Within r2SCAN-D4, the Hofmann-type MOF Ni(aminopyrazine)[Pd(CN)₄] is found to have a binding of SO2 of 66.8 kJ/mol, a density of 1.62 g/cm³, a largest sphere that passes of 4.0 Å and an empty share of the volume of 48.2 %.